Computed values

According to DFT (r2SCAN), Al3Ni7La2 in P2/m has a ΔH_f of -0.45 eV/atom.
At the r²SCAN+rVV10 level, Au2SrGeSe2S2 in C2 shows a V/N of 25.2 A^3/atom.
At the HSE06+D3(BJ) level, neutral Se on the Pt site (site 2 of 2) in Pt3TiSe8 in P-3m1 (36-atom cell, μ_i = μ_i(pure element)) (remark: doubtful: it includes the strain energy of another functional's geometry) shows a formation enthalpy of 2.05 eV.
At the r²SCAN+rVV10 level, LuCs3As2S8 in P-1 shows a V_zz(Lu) of -13.7 ×10²¹ V/m², a Lu-site field-gradient asymmetry parameter of 0.40, a magnitude of C_Q(Lu) of 1156 MHz and a highest NQR transition frequency for Lu of 244 MHz.
At the DFT (r2SCAN) level, In3Pt4Sc in I4/mmm shows a 5p orbital population per In atom (occupied states) of 2.2 and an In 5p-band center vs. E_F (occupied states) of -4.35 eV.
At the r²SCAN+rVV10 level, Ca2IrAl in R3m shows a shortest Ir–Al bond length of 2.43 Å, a shortest Ca–Ir bond length of 3.11 Å and a shortest Ca–Al bond length of 3.12 Å.
At the hybrid DFT (HSE06) level, Al on Zr's site next to Ta on Hf's site in HfZrO4 in Pc (an ordered alloy) (remark: some electrons of Al_Zr–Ta_Hf(-3) may be the host's own; some electrons of Al_Zr–Ta_Hf(-4) may be the host's own) shows a (3−/4−) thermodynamic transition level above the valence band edge of 5.24 eV and a (3−/4−) thermodynamic transition level below the conduction band edge of 0.35 eV.
According to DFT (r2SCAN), SnAgBa2 in Fm-3m has a g(E_F) of 0.88 per eV per atom.